Simulation summary

According to r²SCAN+rVV10, Ba₇Se₅S [Cmcm] has an E_hull of 83 meV per atom, a cohesive energy of 4.61 eV per atom, an electronic DOS g(EF) of 0.28 per eV per atom, a band value of the electronic specific heat coefficient of 8.6 mJ/(mol K²) and a theoretical density of 4.82 g/cm³.
According to r2SCAN, Ti₁₂GaAl₃ [Pmmm] has an E_hull of 51 meV per atom, a cohesive energy of 4.62 eV per atom, an electronic DOS g(EF) of 0.99 per eV per atom, a band value of the electronic specific heat coefficient of 37.3 mJ/(mol K²) and a theoretical density of 4.52 g/cm³.
At the harmonic phonons (r²SCAN+rVV10, with PBEsol+U's Born charges) level, VS₃ [P2₁/m] shows a r2SCAN first phonon gap ω_top/ω_bottom (no gap = 1) of 1.45, a r2SCAN ZPE of 49.4 meV per atom, a r2SCAN vibrational entropy at 298 K of 96.4 J/(mol K) and a lattice specific heat at 298 K in the harmonic approximation (r2SCAN) of 85.6 J/(mol K).
According to PBEsol+DMFT, the (100) surface of SrPdP [I41md] (8.4 Å film) has an electronic specific heat coefficient of 5.139 mJ/(mol K²).
At the r2SCAN level, cubic Laves phase HfW₂ shows an E_hull of 0.0 meV per atom, a cohesive energy of 7.60 eV per atom, an electronic DOS g(EF) of 0.36 per eV per atom, a band value of the electronic specific heat coefficient of 2.55 mJ/(mol K²), a theoretical density of 16.61 g/cm³ and a formation energy per atom including spin-orbit coupling of -0.157 eV per atom. In experiments on it, the density is 16.8 g/cm³ (approximate).
According to r2SCAN, SrCa2Al2Ge2 [Immm] has an E_hull of 0.0 meV per atom, a cohesive energy of 3.60 eV per atom, an electronic DOS g(EF) of 0.25 per eV per atom, a band value of the electronic specific heat coefficient of 4.06 mJ/(mol K²) and a theoretical density of 3.36 g/cm³.
According to r²SCAN+rVV10, (Al₂O₃)₀.₇₂₆(ZrO₂)₀.₂₃(Ta₂O₅)₀.₀₄₄ glass (remark: a learned potential made the glass) has a phonon entropy Sph (T = 300 K) of 1.70 k_B per atom and a vibrational zero-point energy of 86.8 meV per atom.
At the PBEsol+DMFT level, RuRhNi₂Cu₈ [I4/mmm] shows an electronic specific heat coefficient of 39.20 mJ/(mol K²).
At the PBEsol level, Sc₂RuIr [Fm3̄m] shows a lowest optical-branch frequency at the BZ center (negative for an imaginary mode) of 157.4 cm^-1, an isotropically averaged linear thermal expansion coefficient (TEC) at 300 K of 8.019 ppm/°C, a mode-averaged Grüneisen parameter at T = 300 K of 1.708, a constant-pressure heat capacity at 300 K of 95.08 J/(mol K) and an entropy at 298.15 K of 122.72 J/(mol K).
According to r2SCAN, CrRh₂Ir [Amm2] has an E_hull of 27 meV per atom, a cohesive energy of 5.53 eV per atom, an electronic DOS g(EF) of 0.94 per eV per atom, a band value of the electronic specific heat coefficient of 8.84 mJ/(mol K²), a theoretical density of 13.77 g/cm³ and a formation energy per atom including spin-orbit coupling of -0.163 eV per atom.
According to PBEsol+DMFT, Pd₂Co₃In₃ [P6̄2m] has an electronic specific heat coefficient of 245.12 mJ/(mol K²).
According to r2SCAN, HfGeO₄ (hafnium germanate) [I4₁/amd] has an isotropically averaged linear thermal expansion coefficient (TEC) at 300 K of 2.602 ppm/°C, a mode-averaged Grüneisen parameter at T = 300 K of 0.667, a constant-pressure heat capacity at 300 K of 108.96 J/(mol K) and an entropy at 298.15 K of 107.28 J/(mol K).
At the r2SCAN level, Mg3CrN4 [Pmn21] shows a 50 K vibrational entropy of 3.2 J/(mol K), a 100 K vibrational entropy of 19.2 J/(mol K), a 200 K vibrational entropy of 67.2 J/(mol K), a 298 K vibrational entropy of 115.2 J/(mol K), a 600 K vibrational entropy of 227.2 J/(mol K) and a 1000 K vibrational entropy of 322.4 J/(mol K).
At the r²SCAN, harmonic, at constant volume level, Ta₂O₅ (tantalum pentoxide) [C2/c] shows a lattice specific heat at 298 K in the harmonic approximation (r2SCAN) of 133.0 J/(mol K). As measured, Ta2O5 (β) has a heat capacity of 32.3 cal/(mol K) (298 K).
At the r2SCAN level, Sr₃Mn₂WO₉ [P3̄m1] shows an E_hull of 0.0 meV per atom, a cohesive energy of 5.78 eV per atom, an electronic DOS g(EF) of 0.03 per eV per atom, a band value of the electronic specific heat coefficient of 0.9 mJ/(mol K²), a theoretical density of 6.37 g/cm³ and a formation energy per atom including spin-orbit coupling of -2.750 eV per atom.
At the r2SCAN level, Mg₇Au₂In [I4/mmm] shows an E_hull of 26 meV per atom, a cohesive energy of 2.47 eV per atom, an electronic DOS g(EF) of 0.33 per eV per atom, a band value of the electronic specific heat coefficient of 7.8 mJ/(mol K²), a theoretical density of 5.19 g/cm³ and a formation energy per atom including spin-orbit coupling of -0.363 eV per atom.
At the PET-OMAD-S (machine-learned potential) level, RbLaO₂ [R3̄m] shows a lowest optical-branch frequency at the BZ center (negative for an imaginary mode) of 74.33 cm^-1, an isotropically averaged linear thermal expansion coefficient (TEC) at 300 K of 6.076 ppm/°C, a CTE perpendicular to c at 300 K of -1.405 ppm/°C, a CTE ∥ c at 300 K of 21.04 ppm/°C, a mode-averaged Grüneisen parameter at T = 300 K of 0.796 and a constant-pressure heat capacity at 300 K of 92.76 J/(mol K).
At the r²SCAN+rVV10 level, BaSe₃ (barium triselenide) [P4mm] shows an E_hull of 97 meV per atom, a cohesive energy of 3.75 eV per atom, an electronic DOS g(EF) of 0.13 per eV per atom, a band value of the electronic specific heat coefficient of 1.24 mJ/(mol K²) and a theoretical density of 5.38 g/cm³. In the lab, BaSe3 (BaS3 type, P-421m) shows a density of 5.52 g/cm³ (X-ray powder diffraction).
According to r2SCAN, Li8TaO6 [P-1] has a molar heat capacity at constant volume at 50 K of 20 J/(mol K), a molar heat capacity at constant volume at 100 K of 76 J/(mol K), a molar heat capacity at constant volume at 200 K of 198 J/(mol K), a molar heat capacity at constant volume at 298 K of 270 J/(mol K), a molar heat capacity at constant volume at 600 K of 342 J/(mol K) and a molar heat capacity at constant volume at 1000 K of 362 J/(mol K).
At the r²SCAN+rVV10 level, Nb3MoTe8 [Pm] shows an E_hull of 10 meV per atom, a cohesive energy of 4.34 eV per atom, an electronic DOS g(EF) of 0.23 per eV per atom, a band value of the electronic specific heat coefficient of 6.5 mJ/(mol K²), a theoretical density of 7.19 g/cm³ and a formation energy per atom including spin-orbit coupling of -0.472 eV per atom.
At the r2SCAN level, Ni₃AuZn₂ [P4/mmm] shows an E_hull of 49 meV per atom, a cohesive energy of 3.51 eV per atom, an electronic DOS g(EF) of 0.40 per eV per atom, a band value of the electronic specific heat coefficient of 5.64 mJ/(mol K²), a theoretical density of 11.3 g/cm³ and a formation energy per atom including spin-orbit coupling of -0.133 eV per atom.
According to r2SCAN, β-lithium orthotantalate (Li3TaO4) has a molar heat capacity at constant volume at 50 K of 13.6 J/(mol K), a molar heat capacity at constant volume at 100 K of 49.6 J/(mol K), a molar heat capacity at constant volume at 200 K of 115.2 J/(mol K), a molar heat capacity at constant volume at 298 K of 149.6 J/(mol K), a molar heat capacity at constant volume at 600 K of 184.0 J/(mol K) and a molar heat capacity at constant volume at 1000 K of 193.6 J/(mol K).
According to r2SCAN, LaNiIrGe₂ [P4/nmm] has an E_hull of 0.0 meV per atom, a cohesive energy of 5.51 eV per atom, an electronic DOS g(EF) of 0.36 per eV per atom, a band value of the electronic specific heat coefficient of 4.30 mJ/(mol K²), a theoretical density of 10.06 g/cm³ and a formation energy per atom including spin-orbit coupling of -0.813 eV per atom.
At the r²SCAN+U level, AlVAsO₆ [P4₂nm] shows a molar heat capacity at constant volume at 50 K of 6.3 J/(mol K), a molar heat capacity at constant volume at 100 K of 35.1 J/(mol K), a molar heat capacity at constant volume at 200 K of 104.4 J/(mol K), a molar heat capacity at constant volume at 298 K of 149.4 J/(mol K), a molar heat capacity at constant volume at 600 K of 200.7 J/(mol K) and a molar heat capacity at constant volume at 1000 K of 215.1 J/(mol K).